orthorhombic Hf3NiRh2Ga2Al (Amm2); r²SCAN; electric field gradient Vzz at Ni 4.04 ×10²¹ V/m²; ηQ(Ni) 0.25; modulus of the nickel nuclear quadrupole coupling e²Qq/h 15.8 MHz; Ni NQR frequency ν_NQR (highest line) 8.00 MHz; electric field gradient Vzz at Rh 16.7 ×10²¹ V/m²; ηQ(Rh) 0.18
ZrCo4B4 (P42/n); r²SCAN; electric field gradient Vzz at Zr -5.64 ×10²¹ V/m²; ηQ(Zr) 0.00; modulus of the zirconium nuclear quadrupole coupling e²Qq/h 24.0 MHz; Zr NQR frequency ν_NQR (highest line) 7.20 MHz; electric field gradient Vzz at Co -2.26 ×10²¹ V/m²; ηQ(Co) 0.56
hexagonal WFeB4 (tungsten iron boride) (P-6m2); r²SCAN; electric field gradient Vzz at W -23.1 ×10²¹ V/m²; ηQ(W) 0.00; electric field gradient Vzz at Fe -9.11 ×10²¹ V/m²; ηQ(Fe) 0.00
trigonal BaSrZnF6 (barium strontium zinc fluoride) (P-31c); r²SCAN; electric field gradient Vzz at Ba -0.64 ×10²¹ V/m²; ηQ(Ba) 0.00; modulus of the barium nuclear quadrupole coupling e²Qq/h 3.66 MHz; Ba NQR frequency ν_NQR (highest line) 1.83 MHz; electric field gradient Vzz at Sr 7.36 ×10²¹ V/m²; ηQ(Sr) 0.00
orthorhombic Nb2Ru3Sn intermetallic (Cmmm); r²SCAN; electric field gradient Vzz at Nb -1.59 ×10²¹ V/m²; ηQ(Nb) 0.76; modulus of the niobium nuclear quadrupole coupling e²Qq/h 12.3 MHz; Nb NQR frequency ν_NQR (highest line) 1.95 MHz; electric field gradient Vzz at Sn 7.00 ×10²¹ V/m²; ηQ(Sn) 0.51
W2RuIr5 (Amm2); r²SCAN; electric field gradient Vzz at Ru -3.48 ×10²¹ V/m²; ηQ(Ru) 0.35; modulus of the ruthenium nuclear quadrupole coupling e²Qq/h 38.7 MHz; Ru NQR frequency ν_NQR (highest line) 11.4 MHz
rhombohedral In2Se3 (indium selenide) (R-3c); r2SCAN+rVV10; electric field gradient Vzz at In 2.55 ×10²¹ V/m²; ηQ(In) 0.00; modulus of the indium nuclear quadrupole coupling e²Qq/h 47.5 MHz; In NQR frequency ν_NQR (highest line) 7.92 MHz; electric field gradient Vzz at Se -11.3 ×10²¹ V/m²; ηQ(Se) 0.65
triclinic FeH10C8O12 (P-1); r2SCAN+U+rVV10; electric field gradient Vzz at Fe 16.4 ×10²¹ V/m²; ηQ(Fe) 0.22
Rh6IrCu (C2/m); r²SCAN; electric field gradient Vzz at Cu 0.77 ×10²¹ V/m²; ηQ(Cu) 0.82; modulus of the copper nuclear quadrupole coupling e²Qq/h 4.08 MHz; Cu NQR frequency ν_NQR (highest line) 2.26 MHz
tetragonal VRu2Rh intermetallic (P4/mmm); r²SCAN; electric field gradient Vzz at V -0.53 ×10²¹ V/m²; ηQ(V) 0.00; modulus of the vanadium nuclear quadrupole coupling e²Qq/h 0.672 MHz; V NQR frequency ν_NQR (highest line) 0.144 MHz; electric field gradient Vzz at Ru -1.08 ×10²¹ V/m²; ηQ(Ru) 0.77
LiCuIn2Se4 (I-4); r2SCAN+rVV10; electric field gradient Vzz at Li 0.00 ×10²¹ V/m²; electric field gradient Vzz at Cu 0.58 ×10²¹ V/m²; ηQ(Cu) 0.00; modulus of the copper nuclear quadrupole coupling e²Qq/h 3.07 MHz; Cu NQR frequency ν_NQR (highest line) 1.53 MHz; electric field gradient Vzz at Se -20.8 ×10²¹ V/m²
hexagonal Ti3V2As3 (titanium vanadium arsenide) (P63/mcm); r²SCAN; electric field gradient Vzz at Ti -1.74 ×10²¹ V/m²; ηQ(Ti) 0.13; modulus of the titanium nuclear quadrupole coupling e²Qq/h 10.4 MHz; Ti NQR frequency ν_NQR (highest line) 2.22 MHz; electric field gradient Vzz at V -2.25 ×10²¹ V/m²; ηQ(V) 0.00